DFT results

BaMnS2O8 (space group R-3, #148) by DFT-r2SCAN → conventional cell volume (hexagonal axes, Z = 3) 469.2 Å³, volume per atom 13.03 Å³
Nb14FeIr (space group P4/mmm, #123) by DFT-r2SCAN → conventional cell volume 276.0 Å³, number of atoms in the cell 16
CuHgPS4 (space group Pna2_1, #33) by r²SCAN+rVV10 → conventional cell volume (Z = 4) 568.1 Å³, volume per atom 20.29 Å³
ordered Ta0.5Nb0.5P (space group Imm2, #44) by PET-OMAD-S (machine-learned potential) → conventional cell volume 124.1 Å³, number of atoms in the cell 8
Sn2GeTe3 (space group C2/c, #15) by CHGNet 0.3.0 (machine-learned potential) → conventional cell volume (Z = 4) 750.8 Å³
MnP-type platinum monosilicide by DFT (LDA) → conventional cell volume (8 atoms) 117.2 Å³
CuAuInAlTe4 (space group I-4, #82) by DFT (LDA) → conventional cell volume 456.7 Å³, number of atoms in the cell 16
HfZr2TiSe8 (space group Pmm2, #25) by DFT-PBEsol → conventional cell volume 263.1 Å³, number of atoms in the cell 12
CaHfN2 (space group P6_3/mmc, #194) by DFT-r2SCAN → conventional cell volume 103.8 Å³, number of atoms in the cell 8, volume per atom 12.97 Å³
BaZn2Si (space group Cmcm, #63) by DFT-HSE06 → conventional cell volume (Z = 4) 372.0 Å³
CsCrPuS3 (space group Cmcm, #63) by r²SCAN+rVV10 → conventional cell volume (Z = 4) 662.4 Å³, volume per atom 27.60 Å³
BaCd2N2 (space group P-3m1, #164) by N12 → conventional cell volume (Z = 1) 88.43 Å³
GeAsO3 (space group Fm-3m) by DFT-PBEsol → conventional cell volume 461.2 Å³, number of formula units Z 8
Ga2S2Se (space group Cc, #9) by Hartree-Fock → conventional cell volume (Z = 4) 513.3 Å³
Li6Fe2O7 (space group P2_12_12, #18) by r²SCAN+U → conventional cell volume (30 atoms) 312.9 Å³, volume per atom 10.43 Å³
IAtCl2 (space group P-1) by HSE06+D3 → conventional cell volume (Z = 2) 312.2 Å³
FrRbAg2Se2 (space group C2/m, #12) by DFT-r2SCAN → conventional cell volume 380.1 Å³, number of formula units Z 2
orthorhombic palladium disulfide (space group Pbca, #61) by DFT-r2SCAN → conventional cell volume 240.7 Å³, number of atoms in the cell 12
CuAg2Au2Zn (space group Pmc2_1, #26) by DFT-r2SCAN → conventional cell volume 190.3 Å³, number of atoms in the cell 12, volume per atom 15.86 Å³
Ba2ZrTiO6 (space group Pmm2, #25) by SevenNet-l3i5 (machine-learned potential) → conventional cell volume 144.8 Å³, number of formula units Z 1
YbNi2Ge2 (space group I4/mmm, #139) by DFT-r2SCAN → conventional cell volume 158.4 Å³, number of formula units Z 2, volume per atom 15.84 Å³
Lu2IBr5 (space group Fdd2, #43) by DFT-r2SCAN → conventional cell volume 2316 Å³, number of formula units Z 8
CsSnClI2 (space group Pmmm, #47) by DFT-PBE → conventional cell volume (Z = 1) 219.5 Å³
ordered BaS0.25Se0.75 (space group P4/mmm, #123) by BLYP → conventional cell volume 305.4 Å³, number of atoms in the cell 8